{"formula": "rock-salt PbTe", "sg": "Fm-3m", "xc": "DFT (PBE)", "cell volume (Z = 4) [Å³]": 281.7}